DFT-PBEsol gives Al6CoIr2Ti3 (Cmmm) a conventional cell volume (Z = 2) of 344.1 Å³.
rev-vdW-DF2 predicts that AlAs2FeO6 (Pmm2) has a unit cell volume of 116.5 Å³ and a number of atoms in the cell of 10.
PET-MAD-S 1.6 (machine-learned potential) gives WMo (Fd-3m) a unit cell volume (16 atoms) of 253.5 Å³ and a volume per atom of 15.85 Å³.
DFT-PBEsol predicts that Na3As-type Li3P has a unit-cell volume of 117.1 Å³ and a number of formula units Z of 2.
vdW-DF-cx predicts that CaO2 (Immm) has a unit cell volume (Z = 2) of 76.48 Å³.
rev-vdW-DF2 predicts that Hf2PdZn (Fm-3m) has a unit cell volume of 289.8 Å³ and a number of atoms in the cell of 16.
DFT-HSE06 predicts that cubic F6ZnZr has a cell volume of 526.7 Å³ and a number of formula units Z of 4.
SevenNet-0 (machine-learned potential) predicts that AuInPd (P6_3/mmc) has a unit cell volume of 109.0 Å³, a number of formula units Z of 2 and a volume per atom of 18.17 Å³.